{"formula": "Sr₂ZnBi₂", "sg": "Cmc2₁", "xc": "PET-OMat-S (machine-learned potential)", "lowest q = 0 optical phonon frequency ν_opt (minus sign if imaginary) [cm^-1]": 43.59}